According to DFT-r2SCAN, Rb₂BiMoO₄(PO₄) [Ibca] has an rms vibrational amplitude of O in the a direction at 298 K of 0.138 Å, an rms displacement of O along the b axis at 298 K of 0.135 Å and a √⟨u_c²⟩ of O at 298 K of 0.141 Å.